Calculated properties

Compound; Symmetry; Functional; Calculated E_g^dir − E_g (DD-RSH-CAM) [eV]
monoclinic BaGaO5ScSr; C2, no. 5; DD-RSH-CAM with spin-orbit coupling; 0.00